| compound | symmetry | system | functional | remark | result |
|---|---|---|---|---|---|
| InTi₃O | #63 | - | DFT-r2SCAN | - | bulk modulus 141 GPa |
| GaMnTi₂ | #123 | (100) slab, terminated by half a plane of Ti, with MnGa beneath | DFT-r2SCAN | - | tensile surface stress averaged over directions 2.2 N/m |
| NiMn4O8 | C2/m | - | r2SCAN+U | without LO-TO splitting | highest zone-center phonon 646 cm-1 |
| C₆H₉Br₂IN₂ | #2 | - | r2SCAN+rVV10 | - | electron mass (at 7° from b) 3.4 m_e; electron mass (at 8° from a) 36 m_e |
| LiGeBO₄ | #82 | Va(B) | r2SCAN with HSE06 band edges | further charges may be stable | zero phonon line (electron capture at charge 0) 4.03 eV; relaxation energy (electron capture at charge 0) 1.96 eV; mean phonon energy (electron capture at charge 0) 59 meV; classical barrier to nonradiative capture (electron capture at charge 0) 0.55 eV; emission peak if radiative (electron capture at charge 0) 2.07 eV; emission width at 300 K (electron capture at charge 0) 0.89 eV |
| Bi₃LaCa₃ | #198 | - | r2SCAN+rVV10 | - | distance to the next valence band 0.00 eV |
| C₈H₁₄O₂N₂ | #2 | - | r2SCAN+rVV10 | - | quadrupole coupling size (N) 3.36 MHz; highest NQR line (N) 2.85 MHz |
| SmNiAs | P-6m2 | - | DFT-r2SCAN | - | states at the Fermi level per eV per atom of its element (Sm 5d) 0.77; states at the Fermi level per eV per atom of its element (Ni 3d) 0.45; states at the Fermi level per eV per atom of its element (As 4s) 0.009; states at the Fermi level per eV per atom of its element (As 4p) 0.21 |
| BaZnSi3O8 | P-1 | - | DFT-r2SCAN | - | elastic constant (C45) 0.7 GPa; elastic constant (C46) 5.0 GPa; elastic constant (C56) -0.4 GPa |
| a-S-As-Ge (12 at.% As and 8 at.% Ge, balance S) | - | - | r2SCAN+rVV10 | a learned potential made the glass; its conductivities tend to be high | Cahill-Pohl minimum thermal conductivity at 300 K 0.31 W/(m K); Cahill-Pohl minimum thermal conductivity at high temperature 0.31 W/(m K); longitudinal speed of sound 2.47 km/s; transverse speed of sound 1.29 km/s |
| MoAlF₆ | #225 | - | r2SCAN+U | - | gap slope with pressure 34.3 meV/GPa; computed gap slope with log volume -4.04 eV; computed least direct gap slope with log volume -4.04 eV; log moment slope with log volume 0.04; hydrostatic bulk modulus 118 GPa |
| ordered Sr₀.₇₅Ca₀.₂₅Mg₂P₂O₈ | #147 | - | PBE0 | - | computed least direct gap 7.51 eV; density 2.91 g/cm³; energy above competing phases 8 meV/atom |